Computed values

## RuTi2 (No. 139)
r2SCAN results
modulus of rigidity (G): 88.1 GPa
tensile modulus: 226 GPa
ν: 0.28
crystal density: 7.18 g/cc
bulk modulus B: 174 GPa
A^U: 0.30

## Sr2Pd2Au (Immm)
r2SCAN results
maximum ρλ over the transport axes: 28.5 ×10⁻¹⁶ Ω m²

## CaCoLa4 (No. 11)
r2SCAN results
principal component of the electric field gradient at the calcium site: 0.60 ×10²¹ V/m²
η_Q(Ca): 0.68
Ca quadrupolar coupling magnitude: 0.591 MHz
frequency of the uppermost Ca NQR line: 0.120 MHz
principal component of the electric field gradient at the cobalt site: 4.38 ×10²¹ V/m²
η_Q(Co): 0.10

## CI3F3Ge (C2/m), on the lattice of CI3F3Si
rVV10 results
⟨d_NN⟩: 1.892 Å
average Ge-site bond length (first coordination sphere): 2.060 Å